Computed values

Compound	Space group	Method	Remark	Result
InGaS3	Cmc21	rev-vdW-DF2	-	magnetic moment 0.00 μB per formula unit
MnIr2Al3	P4/mmm	r2SCAN	other calculations of this phase find no net moment	total spin moment 2.76 μB per formula unit
LaAg5In2	P4/mmm	r2SCAN	-	magnetic moment 0.00 μB per formula unit
CaNi5Sn2	I4/mcm	r²SCAN+rVV10	-	magnetic moment per formula unit 2.37 μB
BiCoO3	Pnma	r²SCAN+U	-	net magnetic moment 0.00 μB per formula unit
MnGa2S2Se2	P1	vdW-DF-cx+U	other calculations of this phase find no net moment	total magnetic moment 5.00 μB/formula unit
Pd2VSe6	C2/m	r²SCAN+rVV10	-	magnetic moment 1.59 μB/formula unit
ZrVNi2Si4	P4mm	HSE06	another spin order may be lower	total spin moment 1.46 μB/formula unit
Mn3FeB16	P2/m	r2SCAN	-	net magnetic moment 0.67 μB per formula unit
Bi2Cu(SeO3)4	P21/c	r2SCAN	-	total spin moment 0.00 μB per formula unit
ZrTa2C	Cmmm	r2SCAN	-	net magnetic moment 0.00 μB/formula unit
Ba3Sn2O4Te3	R3m	r²SCAN+rVV10	-	magnetic moment 0.00 μB/formula unit